Computed values

Q: What does HSE06+D3(BJ) give for CH<sub>2</sub>ClI in Pna2<sub>1</sub> (at 4 GPa)?
A: The theoretical smallest direct gap is 4.015 eV and the hole mass (harmonic mean over directions) is 1.272 m_e.

Q: What does r²SCAN give for NaLiMgGe in F-43m?
A: The mean Bader charge (Na) is 0.76 e, the mean Bader charge (Li) is 0.86 e, the mean Bader charge (Mg) is 1.41 e and the mean Bader charge (Ge) is -3.02 e.